Calculated properties

r2SCAN meta-GGA gives Fe2Rh4Pt3 (P-1, triclinic) a states at Fermi level with spin-orbit coupling of 1.09 per eV per atom and a cohesive energy with spin-orbit coupling of 5.21 eV/atom.

r2SCAN meta-GGA gives Pd4Au5 (I4/mmm, tetragonal) a states at Fermi level with spin-orbit coupling of 0.42 per eV per atom.

r2SCAN meta-GGA predicts that Pd12Al3Bi (P4/mmm) has a states at Fermi level with spin-orbit coupling of 0.60 per eV per atom.

r2SCAN meta-GGA predicts that SrCaIrO6 (P-31c, trigonal) has a states at Fermi level with spin-orbit coupling of 0.46 per eV per atom.